Computed values

Within r²SCAN+U, triclinic LiMn$_3$Ti$_2$O$_{10}$ (space group P1) is found to have a net spin moment of 0.0 μB per atom.
Within r²SCAN, the 99Ru Mössbauer parameters of tetragonal CaRuIrC$_2$ (space group I$\bar{4}$m2) is found to have a Ru Mössbauer shift δ (w.r.t. Ru metal) of -0.35 mm/s, a Ru Mössbauer quadrupole coupling constant e²qQ of 0.59 mm/s, a Ru-site V$_{zz}$ of 7.68 ×10²¹ V/m² and a η of the EFG at Ru of 0.00.
Within r²SCAN, hexagonal LaRh$_3$Pt$_2$ (space group P6/mmm) is found to have an unscreened plasma energy of the conduction electrons of 4.98 eV, a minimum unscreened ħω_p over polarizations of 4.67 eV, an energy of the lowest plasmon mode of 8.94 eV, a plasmonic figure of merit −ε′/ε″ at 633 nm of 0.55, a total solar absorptance of an opaque surface of 31 % and a luminous transmittance of a 10 nm thick film of 21 %.
rhombohedral TaCo$_3$ (space group R$\bar{3}$m) was studied in r²SCAN, where its molecular-field ordering temperature equals 312 K and its Weiss temperature equals 311 K.
monoclinic Sc$_4$Sb$_2$Se$_9$ (space group Cm) was studied in rev-vdW-DF2, where its hole effective mass (harmonic mean over directions) equals 0.916 m₀.
triclinic Pr$_2$(C$_2$O$_4$)$_3$·6H$_2$O (space group P$\bar{1}$) was studied in r²SCAN+rVV10, where its number of electrons in occupied 5d states per Pr atom equals 1.1, its mean energy of the filled praseodymium 5d states measured from the valence band edge equals -3.99 eV, its number of electrons in occupied 1s states per H atom equals 0.4, its mean energy of the filled hydrogen 1s states measured from the valence band edge equals -7.08 eV, its number of electrons in occupied 2p states per C atom equals 1.9 and its mean energy of the filled carbon 2p states measured from the valence band edge equals -6.43 eV.
cubic ordered Sr$_{0.5}$Ca$_{0.5}$Rh$_2$ (space group F$\bar{4}$3m) was studied in r²SCAN, where its plasma frequency ω$_p$ equals 4.65 eV, its Fermi velocity v$_F$ (rms) equals 3.49 ×10⁵ m/s and its ρ·λ equals 9.56 ×10⁻¹⁶ Ω m².
monoclinic Cu$_3$Nb(PO$_4$)$_4$ (space group Pm) was studied in HSE06, where its calculated VBM–CBM gap equals 0.5 eV.